Calculated properties

PBEsol, quasi-harmonic to first order, at constant pressure, with the electrons' part, if any gives CaRu2P2 (#139) a PBEsol specific heat at constant pressure at 300 K of 112.5 J/(mol K).